Simulation summary

r²SCAN run on YTa7O19 [P-6c2], at 300 K finished: median free path (heat carriers) = 12 nm, median speed (heat carriers) = 2.7 km/s, median lifetime (heat carriers) = 4.3 ps
r2SCAN+U run on cubic Cr3B7O13Cl, calculated at 300 K finished: median free path (heat carriers) = 2.9 nm, median speed (heat carriers) = 2.9 km/s, median lifetime (heat carriers) = 0.93 ps
r2SCAN+rVV10 run on monoclinic Al2SrBa2As4 [C2/m], calculated at 300 K finished: median free path (heat carriers) = 25 nm, median speed (heat carriers) = 2.0 km/s, median lifetime (heat carriers) = 12 ps
r²SCAN run on trigonal PdBiSbO6 [P-31c], calculated at 300 K finished: median free path (heat carriers) = 27 nm, median speed (heat carriers) = 2.3 km/s, median lifetime (heat carriers) = 13 ps
r²SCAN run on columbite-type V2ZnO6, calculated at 300 K finished: median free path (heat carriers) = 13 nm, median speed (heat carriers) = 3.4 km/s, median lifetime (heat carriers) = 3.4 ps
r²SCAN run on trigonal Sm2O2CN2 [P-3m1], calculated at 300 K finished: median free path (heat carriers) = 29 nm, median speed (heat carriers) = 2.7 km/s, median lifetime (heat carriers) = 10 ps
r2SCAN+rVV10 run on rhombohedral TbRbS2 [R-3m], calculated at 300 K finished: median free path (heat carriers) = 27 nm, median speed (heat carriers) = 2.0 km/s, median lifetime (heat carriers) = 13 ps
r²SCAN run on tetragonal Pd4ZrHf2Sb4 [I-42m], calculated at 300 K finished: median free path (heat carriers) = 90 nm, median speed (heat carriers) = 2.2 km/s, median lifetime (heat carriers) = 35 ps
r²SCAN run on monoclinic AgGeTeO6 [C2/c], calculated at 300 K finished: median free path (heat carriers) = 49 nm, median speed (heat carriers) = 2.8 km/s, median lifetime (heat carriers) = 17 ps
r2SCAN+rVV10 run on monoclinic K2Sb4S7 [C2/c], calculated at 300 K finished: median free path (heat carriers) = 13 nm, median speed (heat carriers) = 1.4 km/s, median lifetime (heat carriers) = 8.2 ps
r²SCAN run on LiYSiO4 [P21/c], at 300 K finished: median free path (heat carriers) = 42 nm, median speed (heat carriers) = 3.4 km/s, median lifetime (heat carriers) = 9.8 ps
r²SCAN run on O3-NaScO2 [R-3m], at 300 K finished: median free path (heat carriers) = 16 nm, median speed (heat carriers) = 4.4 km/s, median lifetime (heat carriers) = 3.5 ps
r²SCAN run on rhombohedral Zr3ScF15 [R-3c], calculated at 600 K finished: median free path (heat carriers) = 3.1 nm, median speed (heat carriers) = 2.7 km/s, median lifetime (heat carriers) = 1.0 ps
r²SCAN run on monoclinic NbRhCa2O6 [P21/c], calculated at 600 K finished: median free path (heat carriers) = 17 nm, median speed (heat carriers) = 3.7 km/s, median lifetime (heat carriers) = 3.9 ps
r²SCAN run on monoclinic Cu2GdO4 [C2/c], calculated at 300 K finished: median free path (heat carriers) = 93 nm, median speed (heat carriers) = 2.9 km/s, median lifetime (heat carriers) = 27 ps
r²SCAN run on orthorhombic CrPdO4 [Cmmm], calculated at 600 K finished: median free path (heat carriers) = 20 nm, median speed (heat carriers) = 4.1 km/s, median lifetime (heat carriers) = 4.4 ps
r²SCAN run on monoclinic AuYO3 [P21/m], calculated at 600 K finished: median free path (heat carriers) = 19 nm, median speed (heat carriers) = 2.7 km/s, median lifetime (heat carriers) = 6.8 ps
r2SCAN+rVV10 run on orthorhombic ZnLa2S4 [Pnma], calculated at 600 K finished: median free path (heat carriers) = 24 nm, median speed (heat carriers) = 1.9 km/s, median lifetime (heat carriers) = 9.7 ps
r²SCAN run on monoclinic W2LuLiO8 [P2/c], calculated at 600 K finished: median free path (heat carriers) = 3.5 nm, median speed (heat carriers) = 2.0 km/s, median lifetime (heat carriers) = 2.0 ps
r²SCAN run on Eu2GeOsO8 [C2], at 300 K finished: median free path (heat carriers) = 26 nm, median speed (heat carriers) = 2.5 km/s, median lifetime (heat carriers) = 9.3 ps
r²SCAN run on rhombohedral LuKO2 [R-3m], calculated at 600 K finished: median free path (heat carriers) = 14 nm, median speed (heat carriers) = 2.9 km/s, median lifetime (heat carriers) = 4.2 ps
r²SCAN run on rhombohedral Al2S3 [R-3c], calculated at 300 K finished: median free path (heat carriers) = 23 nm, median speed (heat carriers) = 4.0 km/s, median lifetime (heat carriers) = 5.0 ps
r²SCAN run on TaPd2 [Immm], at 600 K finished: median free path (heat carriers) = 6.9 nm, median speed (heat carriers) = 2.2 km/s, median lifetime (heat carriers) = 3.4 ps
r²SCAN run on monoclinic VCrS3 [P21/m], calculated at 600 K finished: median free path (heat carriers) = 28 nm, median speed (heat carriers) = 3.2 km/s, median lifetime (heat carriers) = 8.1 ps
r2SCAN+rVV10 run on rhombohedral Bi2Sr3 [R-3], calculated at 300 K finished: median free path (heat carriers) = 25 nm, median speed (heat carriers) = 1.6 km/s, median lifetime (heat carriers) = 14 ps
r²SCAN run on La2CuInS5 [Cmc21], at 300 K finished: median free path (heat carriers) = 29 nm, median speed (heat carriers) = 2.3 km/s, median lifetime (heat carriers) = 11 ps
r2SCAN+rVV10 run on rhombohedral GdRbS2 [R-3m], calculated at 600 K finished: median free path (heat carriers) = 12 nm, median speed (heat carriers) = 2.0 km/s, median lifetime (heat carriers) = 5.7 ps
r2SCAN+rVV10 run on rhombohedral LaKTe2 [R-3m], calculated at 300 K finished: median free path (heat carriers) = 23 nm, median speed (heat carriers) = 1.4 km/s, median lifetime (heat carriers) = 15 ps
r2SCAN+U run on monoclinic V5O12 [C2], calculated at 300 K finished: median free path (heat carriers) = 2.2 nm, median speed (heat carriers) = 2.2 km/s, median lifetime (heat carriers) = 1.2 ps
r2SCAN+U run on orthorhombic VCoMg14O16 [Pmmm], calculated at 600 K finished: median free path (heat carriers) = 82 nm, median speed (heat carriers) = 5.7 km/s, median lifetime (heat carriers) = 15 ps
r²SCAN run on CaGeWO6 [P-31c], at 600 K finished: median free path (heat carriers) = 13 nm, median speed (heat carriers) = 2.9 km/s, median lifetime (heat carriers) = 4.2 ps
r2SCAN+rVV10 run on rhombohedral SrBaTeSe [R3m], calculated at 600 K finished: median free path (heat carriers) = 13 nm, median speed (heat carriers) = 1.8 km/s, median lifetime (heat carriers) = 6.5 ps